When tetragonal AgGaS2 is calculated with MACE-MPA-0 (machine-learned potential), the conventional cell volume (Z = 4) is 355.5 Å³.

We ran DFT-r2SCAN on Zr2Nb2Zn (No. 123) and found that its volume of the conventional unit cell is 192.3 Å³ and its number of formula units Z is 2.

We ran PET-MAD-S 1.6 (machine-learned potential) on SnGe7Pb4 (No. 156) and found that its volume of the unit cell is 361.7 Å³ and its number of formula units Z is 1.

When Rb2CaBrClI2 (Immm) is calculated with DFT-PBEsol, the volume of the unit cell (14 atoms) is 545.0 Å³.

When MgGaAlSe2STe (P1) is calculated with DFT-HSE06, the cell volume (Z = 1) is 185.8 Å³.

When La5Bi3 (P63/mcm) is calculated with r²SCAN+rVV10, the volume of the unit cell (16 atoms) is 544.6 Å³ and the volume per atom is 34.04 Å³.

When AlB3P4 (No. 215) is calculated with DFT-PBE, the volume of the conventional unit cell is 111.7 Å³ and the number of atoms in the cell is 8.

When Fe5Zn (No. 65) is calculated with DFT-HSE06 (remark: doubtful), the conventional cell volume (12 atoms) is 152.5 Å³.